Compound; Space group; Functional; Magnetic moment [μB per formula unit]
Na3O; P-3m1; r2SCAN+rVV10; 0.00